DFT results

PBEsol+DMFT at 600 K gives Mn3Rb2S4 [Ibam, No. 72] (double counting: following, bands: pbesol, kelvin: 600) a share of the density of states projected onto magnetic ions at the poorer gap edge in dynamical mean-field theory (0 if there is no gap or a wide band sets it) of 39 %.
r2SCAN+DMFT at 600 K with a fixed double counting gives C2Ca2CrHfN2 [P6_3/mmc, No. 194] (double counting: fixed, bands: r2scan, kelvin: 600) a share of the density of states projected onto magnetic ions at the poorer gap edge in dynamical mean-field theory (0 if there is no gap or a wide band sets it) of 0.00 %.
PBEsol+DMFT at 600 K with a fixed double counting gives Ni9Ti2Zr [R-3m, No. 166] a share of the density of states projected onto magnetic ions at the poorer gap edge in dynamical mean-field theory (0 if there is no gap or a wide band sets it) of 0.00 %.
PBEsol+DMFT at 600 K with a fixed double counting gives Cu6NiAl7Te14 [P-4m2] (double counting: fixed, bands: pbesol, kelvin: 600) a share of the density of states projected onto magnetic ions at the poorer gap edge in dynamical mean-field theory (0 if there is no gap or a wide band sets it) of 3 %.
r2SCAN+DMFT at 600 K with a fixed double counting predicts that CoB [Pnma] has a share of the density of states projected onto magnetic ions at the poorer gap edge in dynamical mean-field theory (0 if there is no gap or a wide band sets it) of 0.00 %.
PBEsol+DMFT at 600 K with a fixed double counting gives Co2Ni3Th [Cmmm, No. 65] a share of the density of states projected onto magnetic ions at the poorer gap edge in dynamical mean-field theory (0 if there is no gap or a wide band sets it) of 0.00 % and a DMFT lasting moment m averaged over the Co sites of 0.64 Bohr magnetons.
PBEsol+DMFT at 600 K with a fixed double counting gives Fe10Nb3Sn5Ti2 [Immm, No. 71] (double counting: fixed, bands: pbesol, kelvin: 600) a share of the density of states projected onto magnetic ions at the poorer gap edge in dynamical mean-field theory (0 if there is no gap or a wide band sets it) of 0.00 %.
r2SCAN+DMFT at 600 K with a fixed double counting gives Ir3MnNb12 [Fm-3, No. 202] (double counting: fixed, bands: r2scan, kelvin: 600) a share of the density of states projected onto magnetic ions at the poorer gap edge in dynamical mean-field theory (0 if there is no gap or a wide band sets it) of 0.00 %.
PBEsol+DMFT at 600 K with U = 4.7 eV and a fixed double counting predicts that CCr3Ni3 [Fd-3m, No. 227] (u: 4.7, double counting: fixed, bands: pbesol, kelvin: 600) has a share of the density of states projected onto magnetic ions at the poorer gap edge in dynamical mean-field theory (0 if there is no gap or a wide band sets it) of 0.00 %.
r2SCAN+DMFT at 600 K with a fixed double counting gives CrTe2Tl [P-3m1, No. 164] a share of the density of states projected onto magnetic ions at the poorer gap edge in dynamical mean-field theory (0 if there is no gap or a wide band sets it) of 0.00 % and a DMFT lasting moment m averaged over the Cr sites of 3.40 Bohr magnetons.
r2SCAN+DMFT at 600 K with a fixed double counting predicts that Al2CoCr [P4/mmm, No. 123] (double counting: fixed, bands: r2scan, kelvin: 600) has a share of the density of states projected onto magnetic ions at the poorer gap edge in dynamical mean-field theory (0 if there is no gap or a wide band sets it) of 0.00 %.
PBEsol+DMFT at 600 K with a fixed double counting gives MnAlGe [Fdd2] (double counting: fixed, bands: pbesol, kelvin: 600) a share of the density of states projected onto magnetic ions at the poorer gap edge in dynamical mean-field theory (0 if there is no gap or a wide band sets it) of 0.00 % and a DMFT lasting moment m averaged over the Mn sites of 0.43 Bohr magnetons.